First-principles data

At the GGA-PBEsol level, Ce2FeGe4 (Amm2) shows a longest distance from Fe to its first shell of neighbours of 2.342 Å.